First-principles data

Calculations on Ti2NbBi in P4/mmm, #123 with DFT (r2SCAN) yield a conventional cell volume (4 atoms) of 75.75 Å³.
With PET-MAD-S 1.6+D3(BJ) (machine-learned potential), we obtain for AlGaAs2 in Pmc21, #26 a conventional cell volume of 180.4 Å³ and a number of formula units Z of 2.
Calculations on BaCaW2O8 in I-4, #82 with AM05 yield a conventional cell volume of 360.0 Å³, a number of atoms in the cell of 24 and a volume per atom of 15.00 Å³.
Calculations on Ca4V3O7 in R-3m with r²SCAN+U yield a conventional cell volume (hexagonal axes, 42 atoms) of 499.8 Å³.
Calculations on SnSi3 in Cm with PET-MAD-S 1.6 (machine-learned potential) yield a conventional cell volume of 374.9 Å³, a number of atoms in the cell of 16 and a volume per atom of 23.43 Å³.
Calculations on Sr3AgSn2 in Pnma, #62 with DFT (r2SCAN) yield a conventional cell volume (24 atoms) of 825.8 Å³.
Calculations on Ti2Si3C5 in R3m, #160 with rev-vdW-DF2 yield a conventional cell volume (hexagonal axes, Z = 3) of 343.6 Å³.
Calculations on Al3NP2 in I-4m2, #119 with DFT (r2SCAN) yield a conventional cell volume of 197.4 Å³ and a number of formula units Z of 2.
Calculations on PtPd2 in P-3m1 with DFT (r2SCAN) yield a conventional cell volume of 44.99 Å³ and a number of formula units Z of 1.
Calculations on Cs2TeI6 in Fm-3m with DFT-LDA yield a conventional cell volume (36 atoms) of 1495 Å³ and a volume per atom of 41.53 Å³.
Calculations on YPt3Ge in P4mm, #99 with DFT (r2SCAN) yield a conventional cell volume of 93.90 Å³, a number of formula units Z of 1 and a volume per atom of 18.78 Å³.
With PET-OMAD-S (machine-learned potential), we obtain for SnSi4C5 in Imm2, #44 a conventional cell volume of 226.0 Å³, a number of formula units Z of 2 and a volume per atom of 11.30 Å³.
With HSE06+D3, we obtain for MgCd4S5 in I-4, #82 a conventional cell volume (20 atoms) of 478.2 Å³.
Calculations on LiBeBN2 in Cmme with r²SCAN+rVV10 yield a conventional cell volume (Z = 4) of 196.2 Å³.
With MACE-MPA-0 (machine-learned potential), we obtain for LiAg2Al in P4/mmm a conventional cell volume (Z = 1) of 64.37 Å³.
With r²SCAN+rVV10, we obtain for K6BeO4 in P63mc a conventional cell volume (Z = 2) of 364.1 Å³.
With DFT (r2SCAN), we obtain for RbCaIn2P3 in P42/mmc, #131 a conventional cell volume (14 atoms) of 422.7 Å³.
With r²SCAN+rVV10, we obtain for AgHg2InSe4 in Cm a conventional cell volume (16 atoms) of 450.4 Å³.
With DFT (PBEsol), we obtain for TlCu3O2 in P2, #3 a conventional cell volume (12 atoms) of 188.1 Å³.
Calculations on TaCr2Mn in F-43m, #216 with DFT (PBEsol) yield a conventional cell volume (16 atoms) of 200.5 Å³.
With DFT (PBEsol), we obtain for CdZnTi2O6 in R3 a conventional cell volume (hexagonal axes) of 328.1 Å³ and a number of atoms in the cell of 30.
Calculations on FeRh2Ga3 in P4/mmm with hybrid DFT (HSE06) yield a conventional cell volume (6 atoms) of 76.95 Å³.
Calculations on MgO in P63mc with DFT (r2SCAN) yield a conventional cell volume of 237.6 Å³ and a number of formula units Z of 10.
Calculations on Y2SSe2 in P-6m2, #187 with MACE-MPA-0 (machine-learned potential) yield a conventional cell volume of 151.9 Å³, a number of formula units Z of 1 and a volume per atom of 30.37 Å³.